At the r²SCAN level, UFe2Si2 [I4/mmm] (remark: doubtful) shows a volume of the unit cell (10 atoms) of 145.4 Å³.
According to PET-OMAD-S+D3(BJ) (machine-learned potential), wurtzite InSb has a unit cell volume (Z = 2) of 133.3 Å³.
At the LDA level, rhombohedral PbB2HfSe6 [R-3, #148] shows a unit cell volume (hexagonal axes, 30 atoms) of 715.7 Å³.
At the PBEsol level, tetragonal Ti2NbSn [P4/mmm, #123] shows a volume of the conventional unit cell of 70.58 Å³ and a number of formula units Z of 1.
At the r²SCAN level, orthorhombic BaSrMg4In2Ga2 [Amm2, #38] shows a volume of the unit cell of 538.9 Å³, a number of atoms in the cell of 20 and a volume per atom of 26.94 Å³.
According to PBEsol, rhombohedral Ti2In2N [R-3m, #166] has a cell volume (hexagonal axes) of 242.0 Å³, a number of atoms in the cell of 15 and a volume per atom of 16.13 Å³.
At the PBEsol level, tetragonal Zr4TiMg5 [P4/mmm, #123] shows a unit cell volume of 206.7 Å³ and a number of formula units Z of 1.
At the r²SCAN level, orthorhombic V2TaSn [Cmcm, #63] shows a unit cell volume (Z = 4) of 259.4 Å³.
According to PBEsol, cubic TiPtSi [F-43m, #216] has a unit cell volume (Z = 4) of 199.3 Å³ and a volume per atom of 16.61 Å³.
At the r²SCAN level, hexagonal perovskite Ba3MgIr2O9 shows a unit cell volume of 413.4 Å³ and a number of atoms in the cell of 30.
At the PBEsol level, orthorhombic Zn [Cmcm, #63] shows a conventional cell volume (4 atoms) of 56.91 Å³ and a volume per atom of 14.23 Å³.
According to LDA, TaPd2P2 [P-3m1] has a cell volume of 75.90 Å³, a number of atoms in the cell of 5 and a volume per atom of 15.18 Å³.